{"compound": "stannite Cu2CoSnS4", "system": "at T = 600 K", "method": "r2SCAN meta-GGA", "median mean free path Λ of thermal energy carriers [nm]": 68, "median speed of heat-carrying phonons [km s⁻¹]": 2.4, "median phonon lifetime (heat-carrying modes) [ps]": 26}
{"compound": "lanthanum magnesium arsenide (LaMg3As3)", "space_group": "R-3", "system": "at T = 600 K", "method": "r²SCAN+rVV10", "median mean free path Λ of thermal energy carriers [nm]": 28, "median speed of heat-carrying phonons [km s⁻¹]": 2.7, "median phonon lifetime (heat-carrying modes) [ps]": 9.5}
{"compound": "samarium nickel aluminum sulfide (Sm3NiAlS7)", "space_group": "P63", "system": "at T = 300 K", "method": "r2SCAN meta-GGA", "median mean free path Λ of thermal energy carriers [nm]": 38, "median speed of heat-carrying phonons [km s⁻¹]": 2.3, "median phonon lifetime (heat-carrying modes) [ps]": 14}
{"compound": "SrAl2SiO3N2", "space_group": "P212121", "system": "at T = 600 K", "method": "r2SCAN meta-GGA", "median mean free path Λ of thermal energy carriers [nm]": 1.5, "median speed of heat-carrying phonons [km s⁻¹]": 2.4, "median phonon lifetime (heat-carrying modes) [ps]": 0.91}
{"compound": "angelellite (Fe4O3(AsO4)2)", "space_group": "P-1", "system": "at 300 K", "method": "r²SCAN+U", "median mean free path Λ of thermal energy carriers [nm]": 49, "median speed of heat-carrying phonons [km s⁻¹]": 3.5, "median phonon lifetime (heat-carrying modes) [ps]": 12}
{"compound": "NiPSe3", "space_group": "C2/m", "system": "at T = 300 K", "method": "r²SCAN+rVV10", "median mean free path Λ of thermal energy carriers [nm]": 73, "median speed of heat-carrying phonons [km s⁻¹]": 2.6, "median phonon lifetime (heat-carrying modes) [ps]": 22}
{"compound": "calcium scandium gallium sulfide (CaScGaS4)", "space_group": "Imma", "system": "at T = 300 K", "method": "r2SCAN meta-GGA", "median mean free path Λ of thermal energy carriers [nm]": 69, "median speed of heat-carrying phonons [km s⁻¹]": 3.2, "median phonon lifetime (heat-carrying modes) [ps]": 22}
{"compound": "strontium aluminum hydride (SrAlH5)", "space_group": "Pbcm", "system": "at T = 600 K", "method": "r2SCAN meta-GGA", "median mean free path Λ of thermal energy carriers [nm]": 15, "median speed of heat-carrying phonons [km s⁻¹]": 2.9, "median phonon lifetime (heat-carrying modes) [ps]": 4.8}
{"compound": "ZrSeS", "space_group": "P3m1", "system": "at T = 300 K", "method": "r²SCAN+rVV10", "median mean free path Λ of thermal energy carriers [nm]": 67, "median speed of heat-carrying phonons [km s⁻¹]": 3.0, "median phonon lifetime (heat-carrying modes) [ps]": 21}
{"compound": "morinite (NaCa2Al2(PO4)2(OH)F4·2H2O)", "system": "at T = 300 K", "method": "r2SCAN meta-GGA", "median mean free path Λ of thermal energy carriers [nm]": 15, "median speed of heat-carrying phonons [km s⁻¹]": 3.3, "median phonon lifetime (heat-carrying modes) [ps]": 5.0}
{"compound": "barium zinc indium oxide (Ba3Zn5In2O11)", "space_group": "F-43m", "system": "at T = 300 K", "method": "r2SCAN meta-GGA", "median mean free path Λ of thermal energy carriers [nm]": 73, "median speed of heat-carrying phonons [km s⁻¹]": 2.4, "median phonon lifetime (heat-carrying modes) [ps]": 19}
{"compound": "Mg6MnSe8", "space_group": "Fm-3m", "system": "at 300 K", "method": "r2SCAN meta-GGA", "median mean free path Λ of thermal energy carriers [nm]": 24, "median speed of heat-carrying phonons [km s⁻¹]": 2.4, "median phonon lifetime (heat-carrying modes) [ps]": 9.4}
{"compound": "platinum telluride (Pt2Te3)", "space_group": "R-3m", "system": "at T = 300 K", "method": "r²SCAN+rVV10", "median mean free path Λ of thermal energy carriers [nm]": 47, "median speed of heat-carrying phonons [km s⁻¹]": 1.7, "median phonon lifetime (heat-carrying modes) [ps]": 23}
{"compound": "Fe-Al compound FeAl6", "space_group": "Cmcm", "system": "at T = 300 K", "method": "r2SCAN meta-GGA", "median mean free path Λ of thermal energy carriers [nm]": 11, "median speed of heat-carrying phonons [km s⁻¹]": 3.8, "median phonon lifetime (heat-carrying modes) [ps]": 2.5}
{"compound": "tungsten molybdenum selenide (W3MoSe8)", "space_group": "P-6m2", "system": "at T = 600 K", "method": "r²SCAN+rVV10", "median mean free path Λ of thermal energy carriers [nm]": 69, "median speed of heat-carrying phonons [km s⁻¹]": 2.6, "median phonon lifetime (heat-carrying modes) [ps]": 23}
{"compound": "NiPt(BO3)2", "space_group": "R-3", "system": "at 600 K", "method": "r²SCAN+U", "median mean free path Λ of thermal energy carriers [nm]": 44, "median speed of heat-carrying phonons [km s⁻¹]": 3.6, "median phonon lifetime (heat-carrying modes) [ps]": 11}